| Formula | Symmetry | Method | Reflectivity (450 nm) [%] | Reflectivity (550 nm) [%] | Reflectivity (633 nm) [%] | Reflectivity (650 nm) [%] |
|---|---|---|---|---|---|---|
| Ag5SiTe6 | C2/m, monoclinic | r²SCAN+rVV10 | 34 | 33 | 43 | 45 |
| Cu2AlGeTe4 | I-42m, tetragonal | r²SCAN+rVV10 | 33 | 28 | 27 | 28 |